compound; symmetry; case; theory; median group velocity v_g of the heat carriers [km s⁻¹]
TlZr₂P₃O₁₂; R3̄c, rhombohedral; 300 K; r²SCAN; 2.3